Calculated properties

DFT-r2SCAN gives CsNH2SO3 [#14] a √⟨u²⟩ per Cartesian component for Cs at 0 K of 0.050 angstrom, a √⟨u²⟩ per Cartesian component for N at 0 K of 0.073 angstrom, a √⟨u²⟩ per Cartesian component for H at 0 K of 0.138 angstrom, a √⟨u²⟩ per Cartesian component for S at 0 K of 0.053 angstrom and a √⟨u²⟩ per Cartesian component for O at 0 K of 0.076 angstrom.
r2SCAN+rVV10 with HSE06 band edges gives R3c BiAlO3(11-20) on Fm-3m PbS(110) a VBO (BiAlO3 relative to PbS) of -2.10 eV.
DFT-HSE06 gives a nearest-neighbor As(N)–F(i) pair in hexagonal GaN (remark: As_N–F_i can rearrange into a lower defect; the host may rearrange around As_N–F_i(+3); F_i can rearrange into a lower defect) an Eb for EF at the VBM (positive means attraction) of 2.71 eV.
r2SCAN shifted to the HSE06 gap gives Ta2CoRhSn2 [#6] an index of refraction along b at a wavelength of 589 nm of 5.83, an index of refraction at 3° to the a-axis for a wavelength of 589 nm of 5.89 and a refractive index at 589 nm nearly normal to the ab plane of 5.98.
DFT-r2SCAN predicts that MgZn2SeO6 [#15] has an electric field gradient Vzz at Mg of 1.55 ×10²¹ V/m², a η of the EFG at Mg of 0.28, a magnitude of e²qQ/h at the Mg site of 7.48 MHz, a highest Mg NQR frequency of 2.21 MHz, an electric field gradient Vzz at Zn of 3.18 ×10²¹ V/m² and a η of the EFG at Zn of 0.93.
DFT-r2SCAN predicts that HfRhNiCu [#47] (+1.6% biaxial strain in the (001) plane, other dimensions held) has a theoretical Eg of 0.0 eV.
r2SCAN+rVV10 gives a random substitutional alloy of HgS1−xTex (x = 0.262) [#154] a volume per atom of 26 Å3/atom.
DFT-r2SCAN gives RbLiZn2O3 [P42/mnm] (at 300 K) a median speed of the phonons responsible for heat conduction along the easiest heat-flow direction of 1.6 km/s and a median lifetime of the phonons responsible for heat conduction along the easiest heat-flow direction of 6.8 ps.
DFT-r2SCAN predicts that CuCdGaS3 [#8] has an electron DOS effective mass of 0.15 mₑ, an effective conduction band density of states (300 K) of 1.4e+18 per cm³, an energy of the next conduction band above the lowest one of 1.82 eV, an effective hole mass of 0.80 mₑ, a density of states effective mass of holes of 2.6 mₑ and a 300 K effective density of valence-band states NV of 1.1e+20 per cm³.
vdW-DF-cx+U gives ZrMoWO8 [#156] (remark: doubtful: the cell and its end members may not have kept one structure) an energy relative to the composition-weighted average of ZrMo2O8 and ZrW2O8 in their P-3m1 forms of 0.321 meV per atom.
r2SCAN+rVV10 gives C12H14ClN3 [#2] a 3p orbital population per Cl atom (occupied states) of 5.1 and an occupied Cl 3p band centre relative to the VBM of -4.34 eV.
r2SCAN+U gives Sr2Ti6O13 [#12] a splitting between the top valence band and the next same-spin band of 0.04 eV.
r2SCAN+rVV10 gives amorphous hafnium silicon aluminum oxide (Hf0.6Si0.21Al0.19O1.905) (remark: a learned potential made the glass) a dens. of 6.858 g/cm^3, a modulus of elasticity of 124.634 GPa, an average cation coordination number of 5.500, an average bond length of 1.988 angstrom and a per-atom formation energy of -3.449 eV/atom.
PBEsol+D3(BJ) predicts that H5NI2 [#44] has a lowest optical-branch frequency at the BZ center (negative for an imaginary mode) of 57.55 cm⁻¹.
DFT-r2SCAN predicts that amorphous W60Zr24B16 (remark: a learned potential made the glass) has a harmonic specific heat at 500 K of 0.178 J g⁻¹ K⁻¹ and a harmonic specific heat at 600 K of 0.181 J g⁻¹ K⁻¹.
DFT-r2SCAN gives Dy3InN [#221] (remark: without LO-TO splitting) a maximum zone-center phonon frequency (no LO-TO splitting) of 406 cm⁻¹.
HSE12+SOC predicts that Au2AgSn [#160] (on the lattice of Au2CuSn) has a D(E) averaged from about 0.2 eV below to about 0.2 eV above EF of 0.240 states/eV per atom and a Fermi velocity averaged over the Fermi surface of 12.71 10⁵ m/s.
DFT-r2SCAN gives Mg8Rh2Ir [#12] an electric field gradient Vzz at Rh of -1.52 ×10²¹ V/m² and a η of the EFG at Rh of 0.28.
r2SCAN+SOC predicts that La2PdIn2 [#12] has a volume per atom of 29 Å3/atom.
DFT-r2SCAN gives Ca2Pt3InAl4 [#115] a theoretical E_gap with SO coupling of 0.00 eV.
r2SCAN+rVV10 gives ScMoSbO6 [#187] a net magnetic moment μ of 0.0 Bohr magnetons per atom.
DFT-HSE06 predicts that CsCrTe2 [#160] (+1% biaxial strain in the (0001) plane) has a theoretical Eg of 1.0 eV.
r2SCAN+U predicts that Ba2NiSeO6 [#166] has a shear elastic modulus of 62 GPa and a modulus of elasticity of 158 GPa.
DFT-r2SCAN gives VPt2Ge [I4/mmm] (remark: not the ground state) a net magnetic moment μ of 0.4 Bohr magnetons per atom.
DFT-r2SCAN gives Pt7InSb2 [I4/mmm] a magnitude of e²qQ/h at the Sb site of 50.6 MHz and a highest Sb NQR frequency of 15.2 MHz.
r2SCAN+rVV10 gives C2H5KN3O3PS2 [#2] a valence-band separation Ev1 − Ev2 of 0.05 eV.
DFT-r2SCAN predicts that a dilute O(B) center in Mn3B4 [#71] (remark: with a chemical potential of -0.08 eV for the replaced atom) has an E_sol relative to the pure solute element of 0.76 eV.
DFT-r2SCAN gives α-Hf2O(PO4)2 [C2/m] (at 600 K) a grain-interior phonon thermal conductivity parallel to a at 100 nm grain size of 1.8 W/m·K, an intragrain lattice thermal conductivity along b for a grain size of 100 nm of 3.5 W/m·K and an intragrain lattice thermal conductivity along c for a grain size of 100 nm of 1.3 W/m·K.
AFQMC predicts that Ba2AuSb [Fm-3m] has a cohesion energy of 3.583 eV/atom.
DFT-r2SCAN gives Cs5KAsI3 [#11] a crystallographic density Dx of 3.54 g/cm^3, a decomposition energy ΔEd (compound minus competing phases) of 24 meV per atom and a cohesion energy of 2.31 eV/atom.
optB88-vdW predicts that CsLiGeF6 [#149] has a lowest optical-branch frequency at the BZ center (negative for an imaginary mode) of 55.73 cm⁻¹.
r2SCAN+U, scaled to measurement predicts that LiMg6Zn3Be3ScS14 [Pm] (ion: Mn2+, site: Zn) has an Eem(Mn²⁺) from r²SCAN+U of 2.10 eV.